Calculated properties

Sc3CrO6 (space group R-3), at 600 K | r2SCAN+U | force from third-order IFCs as % of that from second-order IFCs at classical thermal displacements: 19 | Γ_4ph as a percentage of Γ_total for heat-carrying phonons: 5 | percentage contribution of tunneling to thermal conductivity: 12